DFT results

Ti2Mo2C3 (I4/mmm) / PET-OMat-S (machine-learned potential) / unit-cell volume: 162.3 Å³ / number of formula units Z: 2
As₂In₆N₃P (No. 157) / r2SCAN+D3(BJ)+SOC / unit-cell volume (12 atoms): 249.9 Å³
La₆N₆Ni₄PSb₃ (No. 38) / GGA-PBEsol / unit-cell volume: 688.6 Å³ / number of atoms in the cell: 40 / volume per atom: 17.21 Å³
Au₂MgSe₄Si (No. 121) / LDA / unit-cell volume: 390.7 Å³ / number of formula units Z: 2
Al₃Cu₂Eu (No. 191) / r²SCAN / unit-cell volume (6 atoms): 103.4 Å³ / volume per atom: 17.23 Å³
C₂LaNi (No. 38) / r²SCAN / unit-cell volume (8 atoms): 111.3 Å³ / volume per atom: 13.91 Å³
In4P3As (P-43m) / MS2 / unit-cell volume: 210.8 Å³ / number of atoms in the cell: 8 / volume per atom: 26.35 Å³
HfGeO4 (P4/nbm) / GGA-PBEsol / unit-cell volume: 121.7 Å³ / number of formula units Z: 2
ScHTe (P63/mmc) / r²SCAN / unit-cell volume (Z = 2): 101.2 Å³
BInPSb (No. 11) / r²SCAN (remark: doubtful: it relaxed to a cell whose proportions differ from the given one's by over 8%) / unit-cell volume (8 atoms): 179.2 Å³ / volume per atom: 22.40 Å³
Mg₄NaPbTl₄ (No. 83) / r²SCAN / unit-cell volume: 245.6 Å³ / number of atoms in the cell: 10
As₂MnO₅ (No. 1) / r2SCAN+U / unit-cell volume (Z = 2): 247.2 Å³
N₄NbTiZr₂ (No. 156) / r2SCAN+SOC / unit-cell volume: 88.50 Å³ / number of formula units Z: 1 / volume per atom: 11.06 Å³
MoTa₄Zr (No. 38) / GGA-PBEsol / unit-cell volume (12 atoms): 213.5 Å³
Al₂Cu₃Ta (No. 194) / GGA-PBEsol / unit-cell volume: 161.9 Å³ / number of formula units Z: 2
MgO₅Zr₂ (No. 63) / HSE06 / unit-cell volume: 428.8 Å³ / number of atoms in the cell: 32
B19 IrW / GGA-PBEsol / unit-cell volume (Z = 2): 58.85 Å³ / volume per atom: 14.71 Å³
La₄O₄PbSn₃ (No. 107) / r²SCAN / unit-cell volume (Z = 2): 568.0 Å³ / volume per atom: 23.67 Å³
rutile GeO2 (P42/mnm) / r²SCAN / unit-cell volume (6 atoms): 55.86 Å³ / volume per atom: 9.310 Å³
Cd₄HgS₅ (No. 160) / HSE06 / unit-cell volume (hexagonal axes): 767.4 Å³ / number of atoms in the cell: 30 / volume per atom: 25.58 Å³
BaOSb₂Sr₃ (No. 107) / GGA-PBEsol / unit-cell volume (14 atoms): 433.3 Å³ / volume per atom: 30.95 Å³
NbV₄W₅ (No. 123) / r²SCAN / unit-cell volume (Z = 1): 149.0 Å³
Fe₂LiNi₃O₈ (No. 166) / r²SCAN / unit-cell volume (hexagonal axes): 401.5 Å³ / number of formula units Z: 3
spinel Cr₂HgSe₄ / vdW-DF2 / unit-cell volume (56 atoms): 1417 Å³ / volume per atom: 25.30 Å³